Formula; Symmetry; Method; Remark; Total magnetic moment [μB/formula unit]
NaSi2; P4132; r²SCAN; -; 0.00
La₆TiVO₁₂; P6̄2m, hexagonal; PBEsol; another spin order may be lower; 2.40
Li₂Ba₂Ca; I4/mmm, tetragonal; r²SCAN; -; 0.56
PbBiO2Cl; Cmcm; r²SCAN; -; 0.00
SrBiCo₂O₆; C2, monoclinic; r²SCAN; -; 0.00
NaCa₅Fe₄O₁₀; C2, monoclinic; r2SCAN+U; -; 0.00
Ca2TiFeO6; P4/mmm; PBEsol; another spin order may be lower; 3.3
Fe₃Co₄Si; I4/mmm, tetragonal; PBEsol; -; 13.72
IrSnAs; Pmn2₁, orthorhombic; LDA; -; 0.00
TiCoGa₅; P4/mmm, tetragonal; r²SCAN; -; 0.00
CsNa3C24; P-6m2; r²SCAN; -; 0.00
CsYHgSe₃; Cmcm, orthorhombic; PBE; -; 0.00